Computed values

formula, symmetry, theory, result
Ba4Pu3MoO12, Im-3m, r2SCAN, electron DOS mass m_de 0.92 m_e; electron effective density of states (Nc) at 300 K 2.2e+19 cm^-3; gap to the next-higher conduction band in the same spin channel 0.05 eV; absolute energy difference between the majority- and minority-spin conduction band edges 0.50 eV; hole effective mass 12 m_e; hole DOS effective mass 12 m_e
BiZn2ScO6, R3, r2SCAN, electron DOS mass m_de 0.37 m_e; electron effective density of states (Nc) at 300 K 5.7e+18 cm^-3; splitting between the lowest and second-lowest conduction bands 3.51 eV; hole effective mass 4.3 m_e; hole DOS effective mass 9.2 m_e; effective density of states in the valence band at 300 K 7e+20 cm^-3